Simulation summary

compound, space group, method, result
Sn2NaAs2, R-3m, PW91, "cell volume (hexagonal axes, Z = 3) 408.4 Å³"
rock-salt MgS, Fm-3m, rSCAN, cell volume (8 atoms) 140.4 Å³
Cr5Te8, P-3m1, PET-OMat-S (machine-learned potential), cell volume 327.2 Å³; number of atoms in the cell 13
alpha-Sn, Fd-3m, DFT-PBEsol, cell volume (8 atoms) 279.3 Å³; volume per atom 34.92 Å³
Sr2Ni2SiGe5, Amm2, DFT (r2SCAN), cell volume 373.2 Å³; number of formula units Z 2
Mo2C, I4/mcm, rev-vdW-DF2, cell volume (12 atoms) 140.6 Å³
GaTa4C2, Cmcm, DFT (r2SCAN), cell volume (28 atoms) 383.6 Å³
InAlSe3, R-3c, DFT-PBEsol, "cell volume (hexagonal axes, 30 atoms) 674.9 Å³"
brookite titanium(IV) oxide, Pbca, MACE-MPA-0 (machine-learned potential), cell volume 265.8 Å³; number of formula units Z 8
BiGa2In6, C2/m, DFT-PBEsol, cell volume (Z = 2) 444.5 Å³
SnCd2Br6, C2/m, r2SCAN+rVV10, cell volume 550.4 Å³; number of atoms in the cell 18; volume per atom 30.58 Å³
Co23Hf6, Fm-3m, DFT (r2SCAN), cell volume (116 atoms) 1487 Å³; volume per atom 12.82 Å³
Pd6Ba9N2, R-3, DFT (r2SCAN), cell volume (hexagonal axes) 1563 Å³; number of formula units Z 3; volume per atom 30.65 Å³
Y6In5Ga, Cmmm, DFT-PBEsol, cell volume 597.3 Å³; number of atoms in the cell 24
Sn2Cu2La3, Immm, r2SCAN+rVV10, cell volume (14 atoms) 380.5 Å³
CrNbSe4, P3m1, r2SCAN+rVV10, cell volume (Z = 1) 130.0 Å³; volume per atom 21.67 Å³
Sn2BiKO6, R3, DFT-PBEsol, cell volume (hexagonal axes) 407.0 Å³; number of formula units Z 3
W8Hg3Se16, P-3m1, r2SCAN+rVV10, cell volume 613.2 Å³; number of atoms in the cell 27
Hf3TiO8, Amm2, MACE-MPA-0 (machine-learned potential), cell volume 264.5 Å³; number of atoms in the cell 24
In4PAs2Sb, R3m, MS0, cell volume (hexagonal axes) 706.2 Å³; number of atoms in the cell 24; volume per atom 29.42 Å³
Fr4K2ICl5, P-3m1, DFT (r2SCAN), cell volume 513.1 Å³; number of formula units Z 1
MgRuIrAl, F-43m, PET-OMat-S (machine-learned potential), cell volume 228.3 Å³; number of atoms in the cell 16; volume per atom 14.27 Å³
Tl2Ag2SiS4, Fddd, r2SCAN+rVV10, cell volume (72 atoms) 1688 Å³
BaPd2SnSb, P21/m, DFT-PBEsol, cell volume 235.6 Å³; number of formula units Z 2
Al2In3N3P2, Cm, DFT-PBEsol, cell volume (20 atoms) 331.6 Å³
CdInIr2, P4/mmm, DFT (r2SCAN), cell volume 66.34 Å³; number of atoms in the cell 4; volume per atom 16.58 Å³
PdCuSn4, P4/mmm, r2SCAN+SOC, cell volume (Z = 1) 134.4 Å³
Mg2PtPd, P4/mmm, r2SCAN+rVV10, cell volume (Z = 1) 61.49 Å³
bismuth sulphide, R-3m, r2SCAN+D4, "cell volume (hexagonal axes, 15 atoms) 395.9 Å³"
BiCr2AgF8, I422, DFT (r2SCAN), cell volume (Z = 2) 335.7 Å³; volume per atom 13.99 Å³
Bi3Sn4In4Sb, P-43m, PET-OMAD-S (machine-learned potential), cell volume 384.3 Å³; number of atoms in the cell 12
Li5PS, P4/mmm, DFT (LDA), cell volume (7 atoms) 94.37 Å³